{"formula": "cubic CuCo4FeSe8", "sg": "No. 216", "xc": "DFT-r2SCAN", "volume of the unit cell [Å³]": 1005, "number of formula units Z": 4}
{"formula": "monoclinic Pb7O4(BO3)Br3", "sg": "No. 15", "xc": "BLYP", "remark": "it relaxed far from the starting structure", "unit-cell volume (144 atoms) [Å³]": 3685, "volume per atom [Å³]": 25.59}